Calculations on the interface between TiN (001) and rhombohedral trifluoride-type AlF3 (10−10) with r²SCAN+rVV10 with HSE06 band edges yield an electron barrier of 2.43 eV.

Calculations on KPbRhBr6 [P-31c] with r²SCAN+rVV10 yield a calculated band gap of 1.67 eV.